Calculated properties

r²SCAN run on HfTiNbSn (space group P4mm, No. 99) finished: shear modulus = 54.3 GPa, Young's modulus = 143 GPa, Poisson ratio = 0.31, density = 9.32 g/cm³, hydrostatic bulk modulus = 126 GPa, universal anisotropy index = 0.75
PBEsol+DMFT run on CrNi (space group P4/mmm, No. 123) finished: largest lasting moment of a d shell in the paramagnet = 0.436 μB, largest instantaneous moment of a d shell = 2.063 μB, mass enhancement of the quasiparticles = 1.504
PBEsol+D3 run on ZnSb2Se (space group R3m, No. 160) (remark: doubtful: the gap is so narrow that the bands may be crossed or inverted) finished: computed smallest direct gap = 0.347 eV
r2SCAN+SOC run on HgIn4P4S (space group R3m, No. 160), holes (remark: The undoped crystal's own electrons and holes change the coefficient by 10 μV/K or more up to 10¹⁸ per cm³ at 900 K, and the second set's often at heavier doping and lower temperature too. Those values hang on the gap, and on giving electrons and holes the same relaxation time. r2SCAN usually makes a gap too narrow. HSE06 gives these bands a gap of 1.16 eV) finished: highest power factor over relaxation time (with a coefficient of at least 100 microvolt per K, 300 K) = 5.4 ×10¹⁰ W/(m K² s)
r²SCAN run on (10-10)-oriented lanthanum fluoride surface (space group P63/mmc, No. 194), top layer half a plane of F, then LaF2 finished: surface energy = 0.6 J/m2
r2SCAN+U run on Y2NiPdO6 (space group P21/c, No. 14), T = 300 K finished: frequency below which heat is carried (50%) = 67 cm-1, frequency below which heat is carried (90%) = 206 cm-1
r²SCAN run on Y8Si3SeS4 (space group R-3m, No. 166) finished: field gradient Vzz (Si) = 0.14 ×10²¹ V/m², field gradient's asymmetry (Si) = 0.02, field gradient Vzz (Se) = 3.18 ×10²¹ V/m², field gradient's asymmetry (Se) = 0.00
r²SCAN run on Y2NiGe6 (space group Amm2, No. 38) finished: field gradient Vzz (Ni) = -3.10 ×10²¹ V/m², field gradient's asymmetry (Ni) = 0.37, quadrupole coupling size (Ni) = 12.1 MHz, highest NQR line (Ni) = 6.21 MHz
r2SCAN+rVV10 with HSE06 band edges run on MgBe2N2 (0001) (P-3m1) on a MnPS3 (001) (C2/m) substrate finished: valence offset (film less substrate) = 1.27 eV, conduction offset (film less substrate) = 3.71 eV
r2SCAN+rVV10 run on CsPdS (space group C2/m, No. 12) finished: interband ε2 (0.5 eV) = 0.11, interband ε2 (0.75 eV) = 0.06, interband ε2 (1 eV) = 1.3, interband ε2 (1.25 eV) = 1.0, interband ε2 (1.5 eV) = 0.50, interband ε2 (2 eV) = 0.41
GGA-PBEsol run on InGaPSb (space group R3m, No. 160) finished: volume = 27 Å³/atom
HSE run on BiGaO3 (space group Cm, No. 8) finished: computed band gap = 3.3 eV
rVV10 run on SnSe2 (space group P63/mmc) finished: energy of formation = -0.1 eV/atom; vs experiment: SnSe2 (P-3m1): formation enthalpy -124.7 kJ/mol, or -0.4308 eV/atom (298 K)
DFT-LDA run on Ca2SiGeO6 (space group Fm-3m, No. 225) finished: volume = 9 Å³/atom
r²SCAN run on enargite-type copper selenophosphate (remark: signs depend on the cell's orientation) finished: piezoelectric stress coefficient (e15) = -0.06 C/m², piezoelectric stress coefficient (e24) = -0.01 C/m², piezoelectric stress coefficient (e31) = 0.04 C/m², piezoelectric stress coefficient (e32) = 0.06 C/m², piezoelectric stress coefficient (e33) = -0.08 C/m²
r²SCAN run on Ba5Ga3 (space group I4/mcm) finished: plasma frequency = 1.37 eV, rms Fermi velocity = 1.64 ×10⁵ m/s, resistivity times mean free path = 50.0 ×10⁻¹⁶ Ω m², lowest plasma frequency = 1.20 eV, highest plasma frequency = 1.45 eV, resistivity times mean free path along best axis = 47.2 ×10⁻¹⁶ Ω m²
r²SCAN run on BaLa2F8 (space group C2/m, No. 12) finished: quadrupole coupling size (La) = 30.0 MHz, highest NQR line (La) = 6.32 MHz
r²SCAN run on ilmenite-type magnesium metagermanate, T = 600 K finished: frequency below which heat is carried (50%) = 99 cm-1, frequency below which heat is carried (90%) = 300 cm-1
r2SCAN+rVV10 run on Tl2HgNpBr8 (space group P2/m, No. 10) finished: net moment = 0.2 μB/atom
r²SCAN run on NaNpP2O7 (space group C2) finished: electron density of states mass = 5.7 m_e, effective density of conduction states at 300 K = 3.4e+20 per cm³, distance to the next conduction band of its spin = 0.06 eV, distance to the conduction bottom of the other spin = 0.30 eV, hole density of states mass = 26 m_e, effective density of valence states at 300 K = 3.3e+21 per cm³
r²SCAN run on Ge7Si9 (space group Pm, No. 6), T = 300 K finished: lattice thermal conductivity (a) = 28 W/(m K), lattice thermal conductivity (b) = 48 W/(m K), lattice thermal conductivity (c) = 33 W/(m K)
r²SCAN run on Sc3RhAl3Si2 (space group P-62m, No. 189) finished: shear modulus = 87.5 GPa, Young's modulus = 211 GPa, Poisson ratio = 0.20, density = 4.08 g/cm³, hydrostatic bulk modulus = 118 GPa, universal anisotropy index = 0.16
HSE06, on the structure from r2SCAN run on Sr3Cu2O4Cl2 (space group I4/mmm) finished: electronic permittivity = 4.12
r2SCAN+rVV10 run on Ba2ZnGaN (space group P21/m, No. 11) finished: states at the Fermi level = 0.42 per eV per atom